Computed values

When Cu4Cd2Zn (R-3) (element: Zn) is calculated with r2SCAN, harmonic, the ratio of the lowest phonon gap's upper edge to its lower (1 if there is no gap) by r2SCAN is 1.05, the zero-point energy by r2SCAN is 24.7 meV per atom, the vibrational entropy at 298 K by r2SCAN is 274.4 J/(mol K), the mean frequency of Zn's vibrations by r2SCAN is 131 cm⁻¹, the mean force constant of Zn by r2SCAN is 81 N/m and the root-mean-square displacement of Zn along one axis at 0 K by r2SCAN is 0.0505 Å.
We ran r2SCAN, harmonic on NaLiAu2Ge2 (Imm2) and found that its ratio of the lowest phonon gap's upper edge to its lower (1 if there is no gap) by r2SCAN is 1.33, its zero-point energy by r2SCAN is 25.7 meV per atom and its vibrational entropy at 298 K by r2SCAN is 237.0 J/(mol K).
When rhombohedral CsBaBi₂Nb₃O₁₂ (#155) is calculated with r2SCAN, harmonic, the ratio of the lowest phonon gap's upper edge to its lower (1 if there is no gap) by r2SCAN is 1.04, the zero-point energy by r2SCAN is 58.9 meV per atom and the vibrational entropy at 298 K by r2SCAN is 477 J/(mol K).
We ran r2SCAN, harmonic on K6MgCl8 (Fm-3m) and found that its ratio of the lowest phonon gap's upper edge to its lower (1 if there is no gap) by r2SCAN is 1.14, its zero-point energy by r2SCAN is 24.7 meV per atom and its vibrational entropy at 298 K by r2SCAN is 580 J/(mol K).
We ran r2SCAN+rVV10, harmonic on chalcopyrite MgSiAs₂ (#122) (element: Mg) and found that its ratio of the lowest phonon gap's upper edge to its lower (1 if there is no gap) by r2SCAN is 1.16, its zero-point energy by r2SCAN is 42.8 meV per atom, its vibrational entropy at 298 K by r2SCAN is 112.8 J/(mol K), its mean frequency of Mg's vibrations by r2SCAN is 243 cm⁻¹, its mean force constant of Mg by r2SCAN is 95 N/m and its root-mean-square displacement of Mg along one axis at 0 K by r2SCAN is 0.0607 Å.
When Pb2Ta2O7 (Cmc21) is calculated with r2SCAN, harmonic, the ratio of the lowest phonon gap's upper edge to its lower (1 if there is no gap) by r2SCAN is 1.05, the zero-point energy by r2SCAN is 56.4 meV per atom and the vibrational entropy at 298 K by r2SCAN is 287 J/(mol K).
When SrC2-II (C2/c) is calculated with r2SCAN+rVV10, harmonic, the ratio of the lowest phonon gap's upper edge to its lower (1 if there is no gap) by r2SCAN is 5.33, the zero-point energy by r2SCAN is 71.5 meV per atom and the vibrational entropy at 298 K by r2SCAN is 81.6 J/(mol K).
We ran r2SCAN, harmonic on cubic TiCu₄Ag (#216) and found that its ratio of the lowest phonon gap's upper edge to its lower (1 if there is no gap) by r2SCAN is 1.07, its zero-point energy by r2SCAN is 30.9 meV per atom and its vibrational entropy at 298 K by r2SCAN is 199.8 J/(mol K).